Computed values

Calculations on amorphous As27Se47Te18S8 with r2SCAN with HSE06's shift (remark: a learned potential made the glass; this method failed a lab check: Tauc gap, between like materials) yield a calculated Eg (Tauc) of 1.213 eV.